Task: estimate the r2SCAN+U result for YCrTiO5 [Pbam].
Answer: square root of the a-axis mean-square displacement of Ti at 298 K 0.057 angstrom, square root of the b-axis mean-square displacement of Ti at 298 K 0.060 angstrom, root-mean-square displacement of titanium along the c axis at 298 K 0.057 angstrom, square root of the a-axis mean-square displacement of O at 298 K 0.083 angstrom, square root of the b-axis mean-square displacement of O at 298 K 0.078 angstrom and root-mean-square displacement of oxygen along the c axis at 298 K 0.069 angstrom

Task: estimate the HSE06 + spin-orbit coupling result for p-type carriers in orthorhombic GeAsS [Pnna, orthorhombic].
Answer: maximum power factor per unit relaxation time (PF/τ) at 300 K 18 ×10¹⁰ W/(m K² s), maximum power factor per unit relaxation time (PF/τ) at 600 K 29 ×10¹⁰ W/(m K² s) and maximum power factor per unit relaxation time (PF/τ) at 900 K 33 ×10¹⁰ W/(m K² s)

Q: What does PBEsol give for Sr2OsZnO6 [C2/m]?
A: The volume per atom is 12.3 Å3/atom.

Q: What does r2SCAN+rVV10 shifted to the HSE06 gap give for Al2S3 [Cmc21]?
A: The long-wavelength limit of the optical refractive index n∞ is 2.29, the high-frequency relative permittivity is 5.26, the refractive index at 589 nm is 2.37, the long-wavelength birefringence is 0.109, the birefringence Δn at 589 nm is 0.123 and the Abbe's number is 23.

Q: What does r²SCAN give for Zr2SbS [R3m]?
A: The EFG Vzz (Sb) is -4.46 ×10²¹ V/m², the quadrupole asymmetry parameter for antimony is 0.00, the unsigned quadrupole coupling constant (QCC) of Sb is 58.5 MHz, the Sb NQR frequency ν_NQR (highest line) is 17.6 MHz, the EFG Vzz (S) is -1.39 ×10²¹ V/m² and the quadrupole asymmetry parameter for sulfur is 0.00.

Task: estimate the r²SCAN result for the (0001) face of rhombohedral Ag2MgSn3Se2S6 [R-3m, rhombohedral].
Answer: VBM depth below vacuum 5.04 eV

Q: What does r²SCAN give for substitutional Zr on the Ti site at the C54-TiSi2(311)/Si(111) interface (incorporated dose: 1.3x10^14 at/cm2) (remark: the contact is strongly strained; an idealized interface; this method failed its lab check)?
A: The energy change on moving the dopant from bulk C54-phase TiSi2 to the interface is -0.22 eV.

Task: estimate the HSE06 result for La on Hg's site in Cu2HgSiSe4 [Pmn21].
Answer: charge-state transition level (+/0) referenced to the VBM 1.05 eV and charge-state transition level (+/0) under the CBM 0.00 eV

Q: What does vdW-DF-C09 give for orthorhombic gallium vanadate [Cmcm, orthorhombic]?
A: The formation energy is -2.42 eV/atom.

Task: estimate the r²SCAN result for Na4Al3Ge3O12I sodalite (calculated at 300 K).
Answer: median phonon mean free path for heat conduction 71 nm, median phonon group velocity (heat-carrying modes) 2.2 km s⁻¹ and median lifetime of heat-carrying phonons 19 ps

Task: estimate the HSE06 result for cubic RhNiZn2 [Fm-3m, cubic].
Answer: DOS near EF (about ±0.2 eV) 0.261 states/eV per atom and Fermi-surface average of vF 7.119 10⁵ m/s

Q: What does r²SCAN give for tetragonal MgB2GeN4 [I-42m, tetragonal] (-2.4% strain applied along the [100] axis)?
A: The elastic strain energy is 3.909 meV per atom and the tension-positive uniaxial stress is -6.012 GPa.

Task: estimate the r2SCAN+rVV10 shifted to the HSE06 gap result for triclinic C17H13NOS2 [P-1, triclinic].
Answer: long-wavelength limit of the optical refractive index n∞ 2.00, high-frequency relative permittivity 4.00, refractive index at 589 nm 2.21, long-wavelength birefringence 0.553, birefringence Δn at 589 nm 0.931 and optical absorption edge at 1 μm⁻¹ (direct transitions only) 2.63 eV

Task: estimate the r2SCAN+rVV10+SOC result for Mg4Pt2PdCu [R-3m].
Answer: DOS near EF (about ±0.2 eV) 0.324 states/eV per atom

Q: What does r²SCAN give for orthorhombic MgAlVS4 [Imma, orthorhombic]?
A: The energy separation to the next valence band of the same spin is 0.00 eV.

Task: estimate the HSE06 result for orthorhombic CoPt3O6 [Cmmm, orthorhombic].
Answer: calculated minimum direct energy gap 1.33 eV and bandgap calculated with spin–orbit coupling (SOC) 1.23 eV